Simulation summary

With r²SCAN+U, we obtain for Co1 O5 Sr2 Y1 (space group #12) a net moment per formula unit of 0.00 μB.
With RPBE, we obtain for Co3 O1 Se1 Sn2 (space group #160) (remark: another spin order may be lower) a net moment of 0.96 μB per formula unit.
Calculations on Cs2 O12 Te3 Zr1 (space group #212) with r²SCAN yield a magnetic moment per formula unit of 0.00 μB.
Calculations on Cd1 Cu3 O4 (space group #156) with HSE06 (remark: another spin order may be lower) yield a magnetic moment of 3.00 μB per formula unit.